Computed values

Formula & Symmetry & Functional & Result \\
\hline
Hf3InCN & P-3m1 & r2SCAN meta-GGA & Im ε_inter at ħω = 0.5 eV 59; Im ε_inter at ħω = 0.75 eV 38; Im ε_inter at ħω = 1 eV 31; Im ε_inter at ħω = 1.25 eV 25; Im ε_inter at ħω = 1.5 eV 25; Im ε_inter at ħω = 2 eV 20 \\
MgGaAl4 & No. 65 & r2SCAN meta-GGA & Im ε_inter at ħω = 0.5 eV 164; Im ε_inter at ħω = 0.75 eV 94; Im ε_inter at ħω = 1 eV 68; Im ε_inter at ħω = 1.25 eV 43; Im ε_inter at ħω = 1.5 eV 38; Im ε_inter at ħω = 2 eV 33 \\
CoPd & Cmmm & r2SCAN meta-GGA & Im ε_inter at ħω = 3 eV 14; Im ε_inter at ħω = 5 eV 5.6 \\
Ti2TaRh3 & No. 123 & r2SCAN meta-GGA & Im ε_inter at ħω = 3 eV 20; Im ε_inter at ħω = 5 eV 13 \\
Ti3Rh4In & No. 51 & r2SCAN meta-GGA & Im ε_inter at ħω = 0.5 eV 70; Im ε_inter at ħω = 0.75 eV 45; Im ε_inter at ħω = 1 eV 33; Im ε_inter at ħω = 1.25 eV 27; Im ε_inter at ħω = 1.5 eV 20; Im ε_inter at ħω = 2 eV 17 \\
Pt12CuSn3 & No. 123 & r2SCAN meta-GGA & Im ε_inter at ħω = 3 eV 17; Im ε_inter at ħω = 5 eV 6.7 \\
Y3Mg2Ir3Zn & No. 38 & r2SCAN meta-GGA & Im ε_inter at ħω = 3 eV 14; Im ε_inter at ħω = 5 eV 7.3 \\
TmHg3 & No. 194 & r2SCAN meta-GGA & Im ε_inter at ħω = 0.5 eV 108; Im ε_inter at ħω = 0.75 eV 61; Im ε_inter at ħω = 1 eV 47; Im ε_inter at ħω = 1.25 eV 35; Im ε_inter at ħω = 1.5 eV 27; Im ε_inter at ħω = 2 eV 13 \\
Ti2TaGaC2 & No. 194 & r2SCAN meta-GGA & Im ε_inter at ħω = 0.5 eV 48; Im ε_inter at ħω = 0.75 eV 36; Im ε_inter at ħω = 1 eV 31; Im ε_inter at ħω = 1.25 eV 31; Im ε_inter at ħω = 1.5 eV 30; Im ε_inter at ħω = 2 eV 22 \\
Mg8Zn3Ga2 & No. 65 & r2SCAN meta-GGA & Im ε_inter at ħω = 3 eV 12; Im ε_inter at ħω = 5 eV 2.1 \\
Ca2MgAg4Zn3 & No. 115 & r2SCAN meta-GGA & Im ε_inter at ħω = 0.5 eV 96; Im ε_inter at ħω = 0.75 eV 48; Im ε_inter at ħω = 1 eV 33; Im ε_inter at ħω = 1.25 eV 26; Im ε_inter at ħω = 1.5 eV 14; Im ε_inter at ħω = 2 eV 7.4 \\
WRh2Pt2 & No. 12 & r2SCAN meta-GGA & Im ε_inter at ħω = 3 eV 25; Im ε_inter at ħω = 5 eV 7.3 \\
CaYPdAg & No. 216 & r2SCAN meta-GGA & Im ε_inter at ħω = 0.5 eV 26; Im ε_inter at ħω = 0.75 eV 7.0; Im ε_inter at ħω = 1 eV 3.8; Im ε_inter at ħω = 1.25 eV 6.0; Im ε_inter at ħω = 1.5 eV 11; Im ε_inter at ħω = 2 eV 7.8 \\
LaCuAgIn & No. 216 & r2SCAN meta-GGA & Im ε_inter at ħω = 0.5 eV 41; Im ε_inter at ħω = 0.75 eV 32; Im ε_inter at ħω = 1 eV 29; Im ε_inter at ħω = 1.25 eV 37; Im ε_inter at ħω = 1.5 eV 34; Im ε_inter at ħω = 2 eV 14 \\
Pt5ZnBi & No. 123 & r2SCAN meta-GGA & Im ε_inter at ħω = 0.5 eV 49; Im ε_inter at ħω = 0.75 eV 61; Im ε_inter at ħω = 1 eV 84; Im ε_inter at ħω = 1.25 eV 50; Im ε_inter at ħω = 1.5 eV 41; Im ε_inter at ħω = 2 eV 32 \\
CaY2Ga2 & No. 127 & r2SCAN meta-GGA & Im ε_inter at ħω = 3 eV 6.5; Im ε_inter at ħω = 5 eV 7.2 \\